compound, symmetry, system, theory, remark, result
SnP2O6, R-3, -, r²SCAN, -, formation energy -2.09 eV/atom
Pd7SnGe2, I4/mmm, -, r²SCAN, -, absorption of a small sphere in water (400 to 700 nm) 19 μm²/μm³; absorption of a small sphere in water (700 to 1350 nm) 5.7 μm²/μm³
InSbO4, Cmmm, -, r²SCAN+rVV10, -, bulk modulus 192 GPa
Nb2Ta, C2/m, -, GGA-PBEsol, doubtful: it relaxed to a cell whose proportions differ from the given one's by over 8%, density of states within about 0.2 eV of the Fermi level 1.416 states/eV per atom; mean Fermi velocity 4.711 10⁵ m/s; shear modulus (Hill average) 45.15 GPa; Young's modulus (Hill average) 125.5 GPa; elastic constant C11 277.6 GPa; elastic constant C12 145.8 GPa
TeO2, C2/c, electrons, r²SCAN with spin–orbit coupling, -, "highest power factor over relaxation time (with a coefficient of at least 100 microvolt per K, 300 K) 7.6 ×10¹⁰ W/(m K² s); highest power factor over relaxation time (with a coefficient of at least 100 microvolt per K, 600 K) 28 ×10¹⁰ W/(m K² s)"
Ge3TeSe2, P3m1, "N on the Te site, in the growth environment that most promotes this defect", r²SCAN+rVV10 with HSE06 band edges, -, formation energy with Fermi level at valence band top (charge 0) 1.94 eV; formation energy with Fermi level at valence band top (charge -1) 1.94 eV
Ra3Ge4P6, P21/m, -, r²SCAN, -, electronic permittivity by r2SCAN 9.22
ZrW2B4, Immm, -, r²SCAN, -, nearest neighbours (B–B) 1.83 Å; nearest neighbours (W–B) 2.34 Å; nearest neighbours (Zr–B) 2.47 Å